DFT results

Formula & Theory & Remark & Electron barrier height [eV] & Hole barrier height [eV] \\
\hline
film of Au (100) on Ba$_5$Sb$_4$ (100) & r²SCAN+rVV10 with HSE06 band edges & this method failed a lab check: a barrier's change between two metals on one substrate & 0.204 & 0.510 \\